Computed values

When the Li-Cu-Al compound Li2CuAl2 (space group R-3m) is calculated with r²SCAN, the energy above the convex hull is 0.0 meV/atom, the crystal binding energy relative to isolated atoms is 3.10 eV/atom, the electronic density of states at the Fermi level N(EF) is 0.16 per eV per atom, the unenhanced Sommerfeld coefficient γ is 1.90 mJ/(mol K²) and the crystal density is 3.19 g cm⁻³. When the La-Y-Mg compound LaY5Mg4 (space group P4/mmm) is calculated with r²SCAN, the energy above the convex hull is 18 meV/atom, the crystal binding energy relative to isolated atoms is 3.21 eV/atom, the electronic density of states at the Fermi level N(EF) is 1.13 per eV per atom, the unenhanced Sommerfeld coefficient γ is 26.6 mJ/(mol K²) and the crystal density is 3.85 g cm⁻³. We ran r²SCAN on MnCo2GaN (space group P4/mmm) and found that its energy above the convex hull is 172 meV/atom, its crystal binding energy relative to isolated atoms is 4.24 eV/atom, its electronic density of states at the Fermi level N(EF) is 0.52 per eV per atom, its unenhanced Sommerfeld coefficient γ is 6.10 mJ/(mol K²) and its crystal density is 7.82 g cm⁻³. We ran r²SCAN on EuPd3S4 (space group Pm-3n) and found that its energy above the convex hull is 0.0 meV/atom, its crystal binding energy relative to isolated atoms is 4.29 eV/atom, its electronic density of states at the Fermi level N(EF) is 0.65 per eV per atom, its unenhanced Sommerfeld coefficient γ is 12.16 mJ/(mol K²) and its crystal density is 6.59 g cm⁻³.